DFT results

r²SCAN+U predicts that NiTeO2 (space group R-3m, No. 166) has a net magnetic moment μ of 0.00 μB per atom.
PBEsol gives V2TaNbO8 (space group Cmm2, No. 35) (spins alternating (110) planes) a net magnetic moment μ of 0.00 μB per atom.
r²SCAN gives Ni2Pd8Ga (space group C2/m, No. 12) (spins ferromagnetic) a net magnetic moment μ of 0.32 μB per atom.
r²SCAN predicts that CaTh4N4 (space group P2/m, No. 10) (remark: the magnetic order is undecided) has a net magnetic moment μ of 0.06 μB per atom.
r²SCAN predicts that Ni12CuGe3 (space group P4/mmm) has a net magnetic moment μ of 0.20 μB per atom.
r²SCAN gives TlIr(PO4)2 (space group C2/m) a net magnetic moment μ of 0.00 μB per atom.
PBEsol predicts that Ti2CuPd5 (space group I4/mmm) (-3.6% biaxial strain in the (001) plane) (remark: doubtful: two programs disagree under PBEsol) has a net magnetic moment μ of 0.12 μB per atom.
r²SCAN+rVV10 predicts that La2NbO4 (space group I4/m, No. 87) has a net magnetic moment μ of 0.00 μB per atom.
r²SCAN gives Mg3Zr9C2N10 (space group Cmmm, No. 65) a net magnetic moment μ of 0.00 μB per atom.
r²SCAN gives La3MoO6 (space group P2_1/m, No. 11) a net magnetic moment μ of 0.00 μB per atom.
EV93 predicts that a (11-20)-oriented film of LiCrSe2 (about 7 Å thick ({110} on the underlying cubic axes), with K for the outermost Li) has a net magnetic moment μ of 0.75 μB per atom.
r²SCAN gives La6AuIn5 (space group Immm) a net magnetic moment μ of 0.10 μB per atom.
r²SCAN predicts that Y2PdSn2 (space group C2/m, No. 12) has a net magnetic moment μ of 0.10 μB per atom.
PBEsol gives NbMn4Co (space group F-43m, No. 216) a net magnetic moment μ of 0.04 μB per atom.
r²SCAN predicts that NbV4B6 (space group Cmmm, No. 65) has a net magnetic moment μ of 0.00 μB per atom.
r²SCAN gives NaCuTiTeSe2 (space group P2_1/m, No. 11) a net magnetic moment μ of 0.00 μB per atom.
vdW-DF3-opt2 gives rock-salt VO (remark: in its own antiferromagnetic order) a net magnetic moment μ of 0.00 μB per atom.
r²SCAN+rVV10 predicts that AgMg2GaSe4 (space group Pmn2_1, No. 31) has a net magnetic moment μ of 0.00 μB per atom.
r²SCAN gives Cs2RbIrO4 (space group I-4m2, No. 119) a net magnetic moment μ of 0.00 μB per atom.
PBEsol gives AgCo4Ni3 (space group P3m1, No. 156) a net magnetic moment μ of 1.04 μB per atom.
HISS predicts that Nd2Ni2GeSi (space group P-6m2, No. 187) has a net magnetic moment μ of 1.25 μB per atom.
r²SCAN+U+rVV10 predicts that NaW2O2Cl6 (space group Imm2, No. 44) has a net magnetic moment μ of 0.01 μB per atom.
HSE03 predicts that the (100) surface of Mn3B4 (space group Immm) (5.8 Å film) has a net magnetic moment μ of 1.30 μB per atom.
r²SCAN+rVV10 gives C18H12Br5Fe2N6S6 (space group R3) a net magnetic moment μ of 0.10 μB per atom.
r²SCAN predicts that W2FePd (space group P-1, No. 2) (remark: the magnetic order is undecided) has a net magnetic moment μ of 0.83 μB per atom.
r²SCAN gives Na4TeO5 (space group I4/m, No. 87) a net magnetic moment μ of 0.00 μB per atom.
r²SCAN+U+rVV10 gives Mn4SiO4(TeO3)Br2 (space group P2_1/m, No. 11) a net magnetic moment μ of 0.00 μB per atom.
r²SCAN predicts that ScAl3O6 (space group R3, No. 146) has a net magnetic moment μ of 0.00 μB per atom.
r²SCAN+U predicts that Rb2MnV2O6Cl2 (space group Iba2) has a net magnetic moment μ of 0.00 μB per atom.
r²SCAN+U predicts that MgMnTiO4 (space group P4322) has a net magnetic moment μ of 0.00 μB per atom.
r²SCAN gives CrRh4CuIn2 (space group P4/mmm) a net magnetic moment μ of 0.00 μB per atom.
LDA gives MnPdSeS3 (space group Cm) (+0.8% uniaxial strain along [010]) a net magnetic moment μ of 0.45 μB per atom.